Calculated properties

According to DFT (r2SCAN), hexagonal InPd₂Ba [P6₃/mmc] (remark: metallic, and in good metals electrons carry most of the heat) has a Pugh's ratio B/G of 2.60, a compressional wave velocity of 3.26 km s⁻¹, a shear-wave speed c_s of 1.64 km s⁻¹, a Debye sound velocity v_D of 1.84 km s⁻¹, a Debye temperature θ_D of 185 K and a glass limit of κ_lat of 0.41 W/(m K).
At the DFT (r2SCAN) level, Sr3Zn2Al4 [C2/m] (remark: metallic, and in good metals electrons carry most of the heat) shows a Pugh's ratio B/G of 1.32, a compressional wave velocity of 4.85 km s⁻¹, a shear-wave speed c_s of 2.98 km s⁻¹, a Debye sound velocity v_D of 3.29 km s⁻¹, a Debye temperature θ_D of 331 K and a glass limit of κ_lat of 0.69 W/(m K).
At the DFT (r2SCAN) level, La2Y3Mg [P-1] (remark: metallic, and in good metals electrons carry most of the heat) shows a Pugh's ratio B/G of 2.07, a compressional wave velocity of 3.38 km s⁻¹, a shear-wave speed c_s of 1.83 km s⁻¹, a Debye sound velocity v_D of 2.04 km s⁻¹, a Debye temperature θ_D of 190 K and a glass limit of κ_lat of 0.38 W/(m K).
At the r2SCAN+U level, rhombohedral Re₂CoBa₄O₁₂ [R3̄m] shows a Pugh's ratio B/G of 2.08, a compressional wave velocity of 4.89 km s⁻¹, a shear-wave speed c_s of 2.64 km s⁻¹, a Debye sound velocity v_D of 2.95 km s⁻¹, a Debye temperature θ_D of 366 K and a glass limit of κ_lat of 0.98 W/(m K).